Simulation summary

| formula | space group | functional | result |
|---|---|---|---|
| tetragonal Si₃Ta₅ | - | r2SCAN meta-GGA | volume of the conventional unit cell (32 atoms) 505.0 Å³ |
| LaLuSe3 | C2/m | r2SCAN meta-GGA | volume of the conventional unit cell 569.7 Å³; number of atoms in the cell 20; volume per atom 28.49 Å³ |
| AgPtY₂ | Fm3̄m, No. 225 | r2SCAN meta-GGA | volume of the conventional unit cell (Z = 4) 355.4 Å³; volume per atom 22.21 Å³ |
| AuCu₂SbSe₄ | I4̄2m, No. 121 | HSE06 hybrid DFT | volume of the conventional unit cell (Z = 2) 386.6 Å³ |